- Ag2BaSiSe4 [I-42m]: r2SCAN+rVV10 magnetic moment 0.00 μB per formula unit
- BiW3Ta26 [P4/mmm]: r2SCAN+rVV10 magnetic moment 0.00 μB per formula unit
- V4SnO12 [P-1]: r2SCAN+rVV10 magnetic moment 0.00 μB per formula unit